Simulation summary

LaYV₂O₈ (I4̄m2)
functional: DFT (r2SCAN)
largest longitudinal component of the piezoelectric stress tensor in any direction: 0.02 C/m²
maximum d33 over all directions: 0.5 pC/N
largest shear piezoelectric strain coefficient: 1.7 pC/N
unsigned hydrostatic piezo coefficient dh: 0.0 pC/N
effective g33 along the optimum direction: 4.4 mV m/N
square of the maximum thickness-mode electromechanical coupling factor: 0.0 %

GaAlP2 (P-4m2)
functional: DFT (r2SCAN)
largest longitudinal component of the piezoelectric stress tensor in any direction: 0.08 C/m²
maximum d33 over all directions: 0.6 pC/N
largest shear piezoelectric strain coefficient: 1.0 pC/N
unsigned hydrostatic piezo coefficient dh: 0.0 pC/N
effective g33 along the optimum direction: 6.0 mV m/N
square of the maximum thickness-mode electromechanical coupling factor: 0.0 %

RuOF3 (P212121)
functional: r2SCAN and HSE06
largest longitudinal component of the piezoelectric stress tensor in any direction: 0.15 C/m²
maximum d33 over all directions: 1.7 pC/N
largest shear piezoelectric strain coefficient: 4.1 pC/N
unsigned hydrostatic piezo coefficient dh: 0.0 pC/N
effective g33 along the optimum direction: 20.6 mV m/N
square of the maximum thickness-mode electromechanical coupling factor: 0.3 %

ZnBeTe₂ (P4̄m2)
functional: r2SCAN+rVV10 and r2SCAN
largest longitudinal component of the piezoelectric stress tensor in any direction: 0.13 C/m²
maximum d33 over all directions: 1.6 pC/N
largest shear piezoelectric strain coefficient: 2.9 pC/N
unsigned hydrostatic piezo coefficient dh: 0.0 pC/N
effective g33 along the optimum direction: 19.0 mV m/N
square of the maximum thickness-mode electromechanical coupling factor: 0.2 %

BaFeF₄ (Cmc2₁)
functional: PBEsol+U
largest longitudinal component of the piezoelectric stress tensor in any direction: 0.43 C/m²
maximum d33 over all directions: 10.2 pC/N
largest shear piezoelectric strain coefficient: 25.8 pC/N
unsigned hydrostatic piezo coefficient dh: 5.6 pC/N
effective g33 along the optimum direction: 103 mV m/N
square of the maximum thickness-mode electromechanical coupling factor: 2.9 %

BeS (beryllium sulphide) (P6₃mc)
functional: DFT (r2SCAN)
largest longitudinal component of the piezoelectric stress tensor in any direction: 0.27 C/m²
maximum d33 over all directions: 1.6 pC/N
largest shear piezoelectric strain coefficient: 2.3 pC/N
unsigned hydrostatic piezo coefficient dh: 0.0 pC/N
effective g33 along the optimum direction: 24.5 mV m/N
square of the maximum thickness-mode electromechanical coupling factor: 0.6 %

Ag₂B₂Se₃S (C2)
functional: DFT (r2SCAN)
largest longitudinal component of the piezoelectric stress tensor in any direction: 0.33 C/m²
unsigned hydrostatic piezo coefficient dh: 1.5 pC/N
square of the maximum thickness-mode electromechanical coupling factor: 0.9 %
highest e31,f under substrate clamping: 0.73 C/m²

BiAlO₃ (Pmc2₁)
functional: DFT (r2SCAN)
largest longitudinal component of the piezoelectric stress tensor in any direction: 4.50 C/m²
maximum d33 over all directions: 36.4 pC/N
largest shear piezoelectric strain coefficient: 60.2 pC/N
unsigned hydrostatic piezo coefficient dh: 32.4 pC/N
effective g33 along the optimum direction: 139 mV m/N
square of the maximum thickness-mode electromechanical coupling factor: 33.6 %